{"compound": "TiSiO4 (titanium orthosilicate)", "space_group": "I-4m2, tetragonal", "system": "uniaxially strained by +2.4% along [110], zero transverse strain", "method": "DFT-PBEsol", "elastic strain energy [meV per atom]": 5.579, "uniaxial normal stress (compression negative) [GPa]": 7.750}
{"compound": "Cs3Lu2Mg2Cl13", "space_group": "C2", "method": "r2SCAN+rVV10", "magnetic moment [Bohr magnetons per atom]": 0.00}
{"compound": "RbCuCl3", "space_group": "Pbcn", "method": "DFT-PBE", "calculated Eg^dir [eV]": 0.65}
{"compound": "rock-salt strontium oxide", "space_group": "Fm-3m, cubic", "method": "GW (G₀W₀@PBE)", "calculated minimum direct band gap [eV]": 5.037, "observed": "smallest direct gap 5.79 eV (NaCl type, single crystal, 2 K, direct gap at X point)"}